Task: estimate the r2SCAN+rVV10 result for monoclinic MnVO<sub>3</sub>(SO<sub>4</sub>) (No. 4) (remark: the magnetic order is undecided).
Answer: magnetic moment 0.00 μB/formula unit

Q: What does r2SCAN+U give for orthorhombic MnFe<sub>3</sub>O<sub>5</sub> (No. 63)?
A: The net moment per formula unit is 0.00 μB.

Task: estimate the DFT-r2SCAN result for monoclinic LaPuO<sub>5</sub> (No. 15).
Answer: magnetic moment 0.00 μB/formula unit

Task: estimate the DFT-r2SCAN result for L10 NiFe (No. 123).
Answer: M<sub>tot</sub> 3.51 μB per formula unit

Q: What does DFT-r2SCAN give for tetragonal HfNi<sub>2</sub>B<sub>2</sub> (No. 139)?
A: The magnetic moment per formula unit is 0.00 μB.

Q: What does r2SCAN+U give for Ba3Fe3TaSi2O14 (P321)?
A: The magnetic moment is 5.00 μB/formula unit.

Q: What does DFT-PBEsol give for tetragonal CoAlGe (No. 129)?
A: The magnetic moment is 0.38 μB/formula unit.

Task: estimate the DFT-r2SCAN result for monoclinic Na<sub>2</sub>CuF<sub>4</sub> (No. 14).
Answer: M<sub>tot</sub> 0.00 μB per formula unit